Simulation summary

TiMoMn4 (F-43m) | r2SCAN | unit-cell volume (Z = 4): 294.2 Å³
hR24-tungsten triboride (R-3m) | r2SCAN | unit-cell volume (hexagonal axes): 219.3 Å³ | number of atoms in the cell: 24